First-principles data

Al2Zn13 in #166 / r2SCAN / cell volume (hexagonal axes, 45 atoms) 747.0 Å³
IrTiSi2 in #26 / PBE / cell volume (Z = 2) 114.7 Å³
bixbyite In2O3 in Ia-3 / SevenNet-0 (machine-learned potential) / cell volume (80 atoms) 1092 Å³ / volume per atom 13.65 Å³
Nb2Hf7 in #187 / PBE / cell volume (Z = 1) 193.5 Å³